At the DFT (PBEsol) level, Zn$_{3}$Y$_{2}$O$_{6}$ (R3m, #160) shows a unit cell volume (hexagonal axes, 33 atoms) of 447.5 Å³.

At the PET-OMat-S (machine-learned potential) level, TaVSi (Pnma) shows a unit cell volume (12 atoms) of 176.6 Å³.